With r²SCAN, we obtain for B$_{4}$CO$_{4}$ [I$\bar{4}$] a largest ω$_{LO}$ among the polar modes of 1320 cm^-1. With r²SCAN+rVV10 with HSE06 band edges, we obtain for C2/c Nb$_{2}$O$_{5}$(111) grown on Pnma Sr$_{3}$SiO(010) a valence-band edge of Nb$_{2}$O$_{5}$ above that of Sr$_{3}$SiO of -3.79 eV and a conduction-band edge of Nb$_{2}$O$_{5}$ above that of Sr$_{3}$SiO of -0.37 eV. With r²SCAN, we obtain for Fe$_{5}$B$_{2}$P [I4/mcm] a mean net atomic charge of Fe from Bader analysis of 0.47 e, a mean net atomic charge of B from Bader analysis of -0.68 e and a mean net atomic charge of P from Bader analysis of -0.99 e. Calculations on RbNa$_{2}$MnCl$_{6}$ [P1] with r²SCAN+U+rVV10 yield an energy above the hull (EAH) of 87 meV atom⁻¹ and a density ρ of 2.55 g cm⁻³. With r²SCAN+rVV10, we obtain for Ba$_{5}$AuI$_{5}$ [C2/m] a vibrational free energy at 50 K of 9 meV atom⁻¹, a vibrational free energy at 100 K of -3 meV atom⁻¹, a vibrational free energy at 200 K of -43 meV atom⁻¹, a vibrational free energy at 298 K of -95 meV atom⁻¹, a vibrational free energy at 600 K of -301 meV atom⁻¹ and a vibrational free energy at 1000 K of -634 meV atom⁻¹. With HSE06, we obtain for LaLuS2 [P4/mmm] a density of states within about 0.2 eV of the Fermi energy of 0.428 states/eV per atom, an average electron speed at the Fermi level of 8.474 10⁵ m/s, a modulus of rigidity (Hill average) of 42.43 GPa, an aggregate Young's modulus Y (VRH) of 110.8 GPa, a C$_{11}$ of 150.9 GPa and a C$_{12}$ of 108.0 GPa. With r²SCAN, we obtain for Fe2Pt5 [C2/c] a stiffness matrix element C$_{11}$ of 309 GPa, a stiffness matrix element C$_{12}$ of 174 GPa, a stiffness matrix element C$_{13}$ of 191 GPa, a stiffness matrix element C$_{22}$ of 357 GPa, a stiffness matrix element C$_{23}$ of 178 GPa and a stiffness matrix element C$_{33}$ of 331 GPa. Calculations on a (1 1 0) slab of CdSiAsP [I2$_{1}$2$_{1}$2$_{1}$] with band alignment in G0W0 (on r²SCAN's bands) yield a surface G0W0 ionization potential of 5.98 eV and an E$_{vac}$ − E$_{CBM}$ (G0W0, most stable face) of 4.02 eV. Calculations on Sr$_{17}$Ta$_{10}$S$_{42}$ [P1] with r²SCAN+rVV10 yield an effective mass of holes in a direction inclined at 9° to [1$\bar{1}$0] of 12 mₑ and an effective mass of holes in a direction inclined at 23° to [11$\bar{1}$] of 29 mₑ. Calculations on a (10-10) film of WRu$_{5}$ (thickness ≈ 8 Å, indexed as {11-20} in the underlying hexagonal cell, Co substituted for the outermost Ru) with r²SCAN yield a density of states within about 0.2 eV of the Fermi energy of 0.978 states/eV per atom, a spin polarisation near the Fermi level of -26.19 % and a highest spin moment of any atom of 1.983 Bohr magnetons. With r²SCAN, we obtain for BaSrPdF$_{6}$ [Aea2] a static k value of 6.7. Calculations on Ga$_{4}$NbO$_{8}$ [C2/m] with r²SCAN yield a largest local moment of 0.26 Bohr magnetons, a net magnetization of 0.00 T and an energy of the lowest non-ferromagnetic order relative to the ferromagnetic state of -22 meV per magnetic atom. Calculations on SbSBr [Pnma] (temp. 300 K) with r²SCAN+rVV10 yield a median group velocity of heat-carrying phonons along the direction of highest thermal conductivity of 1.5 km s⁻¹ and a median τ$_{ph}$ (heat carriers, highest-κ direction) of 5.1 ps. With r²SCAN, we obtain for Zr$_{2}$B$_{3}$ [Cmcm] a N(E$_{F}$) of 0.34 per eV per atom. Calculations on Na2TlGdI6 [C2] with r²SCAN+rVV10 yield a DOS effective mass m$_{d}$* of the conduction band of 28 mₑ, an electron effective density of states (Nc) at room temperature of 3.7e+21 cm^-3, a spacing of the two lowest conduction bands in the spin channel of the CBM of 0.03 eV, a separation between the spin-up and spin-down conduction band minima of 0.82 eV, an effective mass of a hole (m*$_{h}$) of 1.4 mₑ and a valence-band density-of-states effective mass of 1.5 mₑ. Calculations on BaLa$_{2}$VO$_{5}$ [Immm] with r²SCAN+U yield an electric field gradient (EFG) V$_{zz}$ at barium nuclei of 11.7 ×10²¹ V/m², an asymmetry parameter of the electric field gradient at Ba of 0.40, a magnitude of the Ba quadrupole coupling constant of 66.9 MHz, a highest zero-field quadrupole resonance frequency of the Ba nuclei of 34.3 MHz, an electric field gradient (EFG) V$_{zz}$ at lanthanum nuclei of -14.4 ×10²¹ V/m² and an asymmetry parameter of the electric field gradient at La of 0.24.